K4Ta3BiO12 (Im-3m) was studied in r2SCAN, where its cell volume equals 525.4 Å³, its number of atoms in the cell equals 40 and its volume per atom equals 13.14 Å³.
Within PBE, ZrTi5N6 (C2/m) is found to have a conventional cell volume (24 atoms) of 241.4 Å³ and a volume per atom of 10.06 Å³.
ZrNbCu2Sn4 (Cm) was studied in PBEsol, where its unit cell volume equals 905.8 Å³, its number of atoms in the cell equals 48 and its volume per atom equals 18.87 Å³.
Within r2SCAN, Be3As2O6 (I-43m) is found to have a conventional cell volume (44 atoms) of 479.6 Å³.
Mg2Cd2SeS3 (R3m) was studied in r2SCAN, where its unit cell volume (hexagonal axes) equals 596.2 Å³, its number of formula units Z equals 3 and its volume per atom equals 24.84 Å³.
Al3Cl (P3m1) was studied in r2SCAN+rVV10, where its unit-cell volume (Z = 1) equals 78.00 Å³.
WPtSe4 (P2/m) was studied in rVV10, where its unit cell volume (6 atoms) equals 135.6 Å³ and its volume per atom equals 22.59 Å³.
Within PBE+D3(BJ), Nb2S2SeTe (P3m1) is found to have a conventional cell volume of 124.4 Å³ and a number of formula units Z of 1.
Within PBEsol, BaNi2Ga (P6_3/mmc) is found to have a unit cell volume of 161.7 Å³, a number of formula units Z of 2 and a volume per atom of 20.21 Å³.
Within r2SCAN, Hf2TaC2N (P6_3/mmc) is found to have a cell volume V of 140.5 Å³ and a number of atoms in the cell of 12.
Within r2SCAN, Lu2SSe2 (Imm2) is found to have a cell volume (10 atoms) of 265.2 Å³.
PdTe2 (P-3m1) was studied in SCAN, where its conventional cell volume (3 atoms) equals 71.85 Å³.
Within MACE-MPA-0 (machine-learned potential), HfZr2TiO8 (I-42m) is found to have a unit-cell volume (24 atoms) of 273.4 Å³.
BaAgAuF12 (Pmm2) was studied in HSE06+D3, where its volume of the conventional unit cell (Z = 1) equals 260.9 Å³.
Within r2SCAN+D3(BJ), CBr4N2S3 (Pna2_1) is found to have a cell volume V (Z = 4) of 948.6 Å³.
CsAgCd3S4 (R3m) was studied in r2SCAN, where its volume of the conventional unit cell (hexagonal axes, Z = 3) equals 713.9 Å³ and its volume per atom equals 26.44 Å³.
TaVS5 (I4mm) was studied in PBE, where its unit cell volume (Z = 2) equals 445.5 Å³.
Na4Al3HSi3O12 (P-43n) was studied in r2SCAN, where its unit cell volume equals 665.2 Å³ and its number of atoms in the cell equals 46.
L10 CoPt was studied in r2SCAN, where its cell volume equals 26.72 Å³, its number of formula units Z equals 1 and its volume per atom equals 13.36 Å³.
Within PET-OMAD-S (machine-learned potential), LuNbO4 (P2/c) is found to have a unit cell volume of 145.6 Å³ and a number of atoms in the cell of 12.
Within HSE06+D3(BJ), InSe (P-1) is found to have a volume of the conventional unit cell of 99.81 Å³ and a number of atoms in the cell of 4.
Within rev-vdW-DF2, Sb8SeS5Te6 (Cm) is found to have a volume of the conventional unit cell of 1143 Å³ and a number of formula units Z of 2.
Ag2Zn2InGa (Pm) was studied in HSEsol, where its conventional cell volume equals 104.3 Å³, its number of formula units Z equals 1 and its volume per atom equals 17.39 Å³.
c-Si was studied in PBE, where its cell volume equals 163.5 Å³, its number of atoms in the cell equals 8 and its volume per atom equals 20.44 Å³.
ZrS2O6 (P-3m1) was studied in SevenNet-l3i5+D3(BJ) (machine-learned potential), where its unit cell volume (Z = 1) equals 140.9 Å³ and its volume per atom equals 15.66 Å³.
Within PET-OMat-S (machine-learned potential), Ba2CuO3 (Immm) is found to have a unit cell volume (Z = 2) of 211.6 Å³.
HfTi3Sb2 (I4mm) was studied in r2SCAN, where its unit-cell volume (12 atoms) equals 234.5 Å³ and its volume per atom equals 19.54 Å³.
Within HSE06, Ca3Ag2Al (Cmmm) is found to have a volume of the conventional unit cell of 312.6 Å³, a number of atoms in the cell of 12 and a volume per atom of 26.05 Å³.
Within PBEsol, CuNi2IO6 (R3) (remark: doubtful) is found to have a unit cell volume (hexagonal axes) of 312.1 Å³, a number of formula units Z of 3 and a volume per atom of 10.40 Å³.
Within rev-vdW-DF2, Mn2Ga2S5 (P63/mmc) (remark: not the ground state) is found to have a cell volume V of 345.8 Å³, a number of atoms in the cell of 18 and a volume per atom of 19.21 Å³.
Within r2SCAN+D3(BJ), KLi2SbSe4 (I-42m) is found to have a cell volume V of 426.0 Å³, a number of formula units Z of 2 and a volume per atom of 26.62 Å³.
CsKAgSb (P2_1/m) was studied in PBEsol, where its volume of the conventional unit cell (Z = 2) equals 291.1 Å³.